Simulation summary

With r2SCAN with spin–orbit coupling, we obtain for Rb2(C6HO4Cl2)2(C6H2O4Cl2)·6H2O [P-1] a valence spin splitting of 0.00 meV, a valence spin splitting coefficient α of 0.00 eV Å, a conduction spin splitting of 0.00 meV and a conduction spin splitting coefficient α of 0.00 eV Å.

Calculations on the Pt-Cu-Al compound Pt12Cu3Al [#123] with r²SCAN yield a field gradient Vzz (Al) of -0.27 ×10²¹ V/m², a field gradient's asymmetry (Al) of 0.00, a quadrupole coupling size (Al) of 0.953 MHz and a highest NQR line (Al) of 0.286 MHz.

With SOGGA11, we obtain for tantalum hemicarbide [#162] a calculated band gap of 0.00 eV. Experimentally, Ta2C (hexagonal L'3 type, P63/mmc) has a band gap of 0 eV (a metal, no gap).

Calculations on S3SbY [#11] with PET-OMAD-S (machine-learned potential) yield a bulk modulus of 62 GPa.

With HSE06, we obtain for ZrRu2Sn [Fm-3m] (-0.5% biaxial strain in the (001) plane) a lowest optical phonon at the zone centre (negative if imaginary) of 190.8 cm⁻¹.

With r2SCAN+rVV10 with HSE06 band edges, we obtain for a cubic HfW2 (100) contact to orthorhombic AlInN2 (010) [wurtzite (10-10)] (remark: this method failed a lab check: a barrier's change between two metals on one substrate) an electron barrier of 0.411 eV and a hole barrier of 2.10 eV.

With r2SCAN+rVV10, we obtain for KHF [C2/m] a mean Bader basin volume (K) of 19.8 Å³, a mean Bader basin volume (H) of 9.0 Å³ and a mean Bader basin volume (F) of 18.0 Å³.

With r²SCAN, we obtain for LaY5N6 [C2/m] (remark: without LO-TO splitting) a highest zone-center phonon frequency of 559 cm-1.

With r2SCAN+rVV10, we obtain for C20H16N14Ni [P-1] a magnetisation of 0.045 T.

Calculations on the (100) surface of Zr3AsTe3 [P21/m] with PBEsol yield a surface energy of 0.44 J/m2.

With r²SCAN, we obtain for the La-Mg-Au-Zn compound La2MgAu4Zn3 [#115] a states at the Fermi level per eV per atom of its element (La 5d) of 1.34, a states at the Fermi level per eV per atom of its element (La 4f) of 0.15, a states at the Fermi level per eV per atom of its element (Au 5d) of 0.073 and a states at the Fermi level per eV per atom of its element (Zn 3d) of 0.009.

With r²SCAN, we obtain for KEr2CuSe4 [Cmcm] (remark: 4f levels left out) a gap slope with pressure of -38.2 meV/GPa, a calculated gap slope with log volume of 1.93 eV, a calculated least direct gap slope with log volume of 1.35 eV and a hydrostatic bulk modulus of 50.6 GPa.

Calculations on tin ditelluride [#186] with r2SCAN+rVV10 yield a field gradient Vzz (Sn) of 0.87 ×10²¹ V/m² and a field gradient's asymmetry (Sn) of 0.00.

With r2SCAN+U, we obtain for beta-ferric molybdate a density of 3.49 g/cm³.

With r2SCAN+rVV10, we obtain for ordered In0.25Ga0.75Sb [#215] a volume of 29.9 Å³/atom.

Calculations on In6Se7 [P21/m] with HSE06 yield an electron mass in the lightest direction of 0.23 m_e, an electron mass in the heaviest direction of 0.45 m_e, an electron density of states mass of 0.29 m_e, an effective density of conduction states at 300 K of 3.9e+18 per cm³, a hole mass of 0.36 m_e and a hole mass in the lightest direction of 0.23 m_e.

With r²SCAN, we obtain for the Ca-Sc compound CaSc3 [#187] an absorption of a small sphere in water (400 to 700 nm) of 24 μm²/μm³ and an absorption of a small sphere in water (700 to 1350 nm) of 5.7 μm²/μm³.

With r²SCAN, we obtain for Mg4V2O9 [P-3c1] an electron Frohlich coupling of 5.12 and a mean longitudinal polar phonon of 84 meV.

Calculations on delta′-Ti2N [I41/amd] with r²SCAN yield an interband ε2 (3 eV) of 12 and an interband ε2 (5 eV) of 9.2.

With r2SCAN+U, we obtain for strontium yttrium manganese oxide (Sr2YMn3O8) [#123] (remark: may be too low, without LO-TO splitting) a highest phonon frequency of 577 cm-1.

Calculations on the Sr-Zn compound Sr5Zn3 [#140] with r²SCAN yield a magnetisation of 0.013 T and a spin polarisation at Fermi level of -19 %.

Calculations on PbMnO(BO3) [Pnma] (at 300 K) with r2SCAN+U yield a frequency below which heat is carried in 100 nm grains (50%) of 51 cm-1 and a frequency below which heat is carried in 100 nm grains (90%) of 268 cm-1.

With r2SCAN shifted to the HSE06 gap, we obtain for AsCaCuO5 [#19] a refractive index at 589 nm (along a) of 2.60, a refractive index at 589 nm (along b) of 2.17 and a refractive index at 589 nm (along c) of 2.30.

Calculations on yttrium chromium sulfide (Y3CrS6) [#58] with r²SCAN yield an isochoric specific heat at 298 K of 0.443 J/(g K).